r2SCAN meta-GGA predicts that TiTe (space group No. 62) has a volume scaling exponent of the magnetic moment of 3.62 and a bulk modulus of 49.7 GPa. r2SCAN meta-GGA gives V$_{2}$MnCo$_{3}$Ga$_{2}$ (space group No. 224) a volume scaling exponent of the magnetic moment of 2.57 and a bulk modulus of 175 GPa. r2SCAN meta-GGA predicts that BaSr$_{4}$Ni (space group No. 15) has a volume scaling exponent of the magnetic moment of -0.76 and a bulk modulus of 12.2 GPa. r2SCAN meta-GGA predicts that Sm$_{6}$Co$_{2}$In (space group No. 71) (remark: 4f moments left out) has a volume scaling exponent of the magnetic moment of 4.24 and a bulk modulus of 47.6 GPa. r²SCAN+rVV10 gives CrGeOS (space group No. 38) a volume scaling exponent of the magnetic moment of 0.40 and a bulk modulus of 43.8 GPa. r2SCAN meta-GGA gives Mn$_{3}$SiC (space group No. 63) a volume scaling exponent of the magnetic moment of 0.85 and a bulk modulus of 186 GPa. r2SCAN meta-GGA gives Sr2MnRh3As4 (space group P-4m2) a volume scaling exponent of the magnetic moment of 0.42 and a bulk modulus of 100 GPa. r2SCAN meta-GGA predicts that Sr$_{5}$Pb$_{3}$F (space group No. 140) has a volume scaling exponent of the magnetic moment of 0.40 and a bulk modulus of 31.7 GPa. r2SCAN meta-GGA gives BaLa$_{2}$FeS$_{5}$ (space group No. 140) a volume scaling exponent of the magnetic moment of 0.01 and a bulk modulus of 62.1 GPa. r²SCAN+U gives monoclinic LuNiO$_{3}$ a volume scaling exponent of the magnetic moment of 1.16 and a bulk modulus of 201 GPa. r2SCAN meta-GGA predicts that ScTi2Fe3 (space group P4/mmm) has a volume scaling exponent of the magnetic moment of 1.76 and a bulk modulus of 86.5 GPa. r2SCAN meta-GGA gives Ti$_{4}$CoC$_{2}$ (space group No. 63) a volume scaling exponent of the magnetic moment of 7.12 and a bulk modulus of 192 GPa.